Computed values

Q: What does PBE+D3(BJ) give for SnGeSe4 (P2/m)?
A: The cell volume V is 142.8 Å³ and the number of atoms in the cell is 6.

Q: What does r²SCAN+U give for BaNi$_{2}$HfO$_{6}$ (P1, #1)?
A: The cell volume V (80 atoms) is 976.8 Å³.

Q: What does r²SCAN+SOC give for K$_{4}$AuICl$_{2}$ (P2/m, #10)?
A: The cell volume V (8 atoms) is 286.5 Å³ and the volume per atom is 35.81 Å³.

Task: estimate the DFT (PBEsol) result for wurtzite MgTe (P63mc).
Answer: cell volume V 133.7 Å³ and number of formula units Z 2

Task: estimate the DFT (PBE) result for hcp Nb.
Answer: cell volume V (2 atoms) 37.19 Å³

Q: What does DFT (r2SCAN) give for cubic HfH$_{2}$?
A: The cell volume V is 104.4 Å³ and the number of atoms in the cell is 12.

Q: What does HSE06+D3 give for GaSBr (R3m, #160)?
A: The cell volume V (hexagonal axes, Z = 3) is 218.1 Å³.

Q: What does vdW-DF2 give for ThSi$_{2}$ (P6/mmm, #191)?
A: The cell volume V (Z = 1) is 66.33 Å³.

Q: What does PET-OMAD-S (machine-learned potential) give for Zr$_{2}$Cd (I4/mmm, #139)?
A: The cell volume V (Z = 2) is 127.8 Å³.

Q: What does PET-OMAD-S (machine-learned potential) give for Cu$_{12}$Al$_{3}$Ge (Im$\bar{3}$m, #229)?
A: The cell volume V (32 atoms) is 384.7 Å³.

Q: What does PET-OMAD-S (machine-learned potential) give for α-LaC$_{2}$?
A: The cell volume V (Z = 2) is 99.42 Å³.

Task: estimate the MACE-MPA-0 (machine-learned potential) result for YRu$_{3}$B$_{2}$ (P6/mmm, #191).
Answer: cell volume V (6 atoms) 80.09 Å³

Q: What does r²SCAN+rVV10 give for InAl$_{2}$Sb$_{3}$ (Cc, #9)?
A: The cell volume V (Z = 4) is 739.7 Å³.

Task: estimate the r²SCAN+rVV10 result for NiAu$_{8}$ (I4/mmm, #139).
Answer: cell volume V (Z = 2) 297.0 Å³

Q: What does r²SCAN+rVV10 give for Sb$_{2}$S (R$\bar{3}$m, #166)?
A: The cell volume V (hexagonal axes, Z = 3) is 318.6 Å³.

Task: estimate the PET-MAD-S 1.6 (machine-learned potential) result for Ba$_{3}$Sn$_{2}$Te$_{7}$ (I4/mmm, #139).
Answer: cell volume V (24 atoms) 905.6 Å³ and volume per atom 37.73 Å³